* Al3LaH12 [R-3m]: r2SCAN basal-plane hole effective mass 1.5 m0, mh* along c 0.84 m0
* ZnCaSrSbAs [Cmc21]: r²SCAN+rVV10 hole effective mass along [100] 0.20 m0, hole effective mass along the b axis 0.47 m0, mh* along c 0.50 m0
* Sr2Ag3RuO6 [C2/m]: r2SCAN hole effective mass along the b axis 1.9 m0, hole mass 6° off the bc-plane normal 2.0 m0, hole band mass in a direction inclined at 6° to [001] 4.4 m0
* C11H13NO3 [P-1]: r²SCAN+rVV10 hole effective mass along a direction 29° from [111] 6.1 m0, hole effective mass along a direction 17° from [1−1−1] 11 m0
* CuPmCaSe3 [P21/m]: r²SCAN+rVV10 hole effective mass along the b axis 0.38 m0, hole effective mass along a direction 9° from [101] 16 m0, hole effective mass along a direction 5° from [10−1] 39 m0
* Zn2MgCaO4 [I-42m]: r2SCAN basal-plane hole effective mass 2.6 m0, mh* along c 1.9 m0
* AuRb5I4 [I4/mmm]: r²SCAN+rVV10 basal-plane hole effective mass 2.2 m0
* TaCrPdO6 [P42nm]: r²SCAN+U basal-plane hole effective mass 8.3 m0, mh* along c 9.7 m0
* PuFePb2O8 [Cmmm]: r2SCAN mh* along c 2.4 m0, hole effective mass along the b axis 3.6 m0, hole effective mass along [100] 4.3 m0
* ZnCu2O4 [I41/a]: r2SCAN basal-plane hole effective mass 3.0 m0, mh* along c 2.6 m0
* Ag2Cs2SeS [P21/m]: r²SCAN+rVV10 hole effective mass along the b axis 2.0 m0, hole band mass in a direction inclined at 3° to [001] 2.3 m0, hole mass 3° off the bc-plane normal 8.4 m0
* Tl3BSe3 [P21/m]: r²SCAN+rVV10 hole band mass in a direction inclined at 18° to [001] 0.32 m0, hole effective mass along the b axis 0.48 m0, hole mass 18° off the bc-plane normal 1.8 m0
* Sn3PbBr8 [R-3m]: r²SCAN+rVV10 basal-plane hole effective mass 1.4 m0, mh* along c 1.5 m0
* LaCsO2 [R-3m]: r2SCAN basal-plane hole effective mass 1.6 m0, mh* along c 1.9 m0
* Mn2MgI6 [C2/m]: r²SCAN+U+rVV10 hole effective mass along the b axis 0.42 m0, hole effective mass along [100] 11 m0
* HS2IO8 [P21/c]: r²SCAN+rVV10 hole effective mass along the b axis 2.0 m0, mh* along c 10 m0
* NpRb2I4Br2 [C2/m]: r²SCAN+rVV10 hole mass 17° off the bc-plane normal 1.3 m0, hole effective mass along the b axis 1.5 m0, hole band mass in a direction inclined at 17° to [001] 5.9 m0
* La2GeO2S3 [Pnma]: r2SCAN hole effective mass along [100] 0.91 m0, mh* along c 1.2 m0, hole effective mass along the b axis 1.6 m0
* GaCs2H5 [I4mm]: r2SCAN basal-plane hole effective mass 1.8 m0, mh* along c 1.5 m0
* FrLaZnSe3 [Cmcm]: r²SCAN+rVV10 hole effective mass along [100] 0.47 m0, hole effective mass along the b axis 5.0 m0, mh* along c 11 m0
* Mn2Nb3VO12 [Pc]: r²SCAN+U effective hole mass along a direction 9° from the a axis 6.4 m0, hole effective mass along the b axis 14 m0, hole effective mass at 9° from the normal to the ab plane 15 m0
* NiZnMg30O32 [P4/mmm]: r²SCAN+U basal-plane hole effective mass 14 m0, mh* along c 0.70 m0
* VOBrCl [C2]: r²SCAN+U+rVV10 hole effective mass along the b axis 3.6 m0, effective hole mass along a direction 3° from the a axis 7.0 m0, hole effective mass at 3° from the normal to the ab plane 19 m0
* SrBaSiO4 [P21/m]: r2SCAN effective mass of holes in the [101] direction 3.1 m0, hole effective mass along the b axis 8.6 m0
* ThLiNaBr6 [P-31c]: r²SCAN+rVV10 basal-plane hole effective mass 11 m0, mh* along c 2.4 m0
* Rb2NiOsO6 [P-3m1]: r²SCAN+U basal-plane hole effective mass 11 m0, mh* along c 4.5 m0
* CeAsO4F [Pnma]: r2SCAN hole effective mass along [100] 2.3 m0, mh* along c 4.3 m0, hole effective mass along the b axis 4.4 m0
* C6H6NBr [P21/m]: r²SCAN+rVV10 hole effective mass along the b axis 3.4 m0, hole effective mass at 14° from the normal to the ab plane 5.1 m0
* strontium zirconate [Cmcm]: r2SCAN hole effective mass along the b axis 1.8 m0, mh* along c 1.9 m0, hole effective mass along [100] 15 m0
* potassium erbium double sulfate [P21/c]: r2SCAN effective hole mass along a direction 7° from the a axis 17 m0, hole effective mass at 7° from the normal to the ab plane 25 m0, hole effective mass along the b axis 25 m0
* AgCuAl2Te4 [I-42m]: r²SCAN+rVV10 basal-plane hole effective mass 0.50 m0, mh* along c 0.57 m0
* Co3(PO4)2·8H2O [C2/m]: r²SCAN+U+rVV10 mh* along c 2.7 m0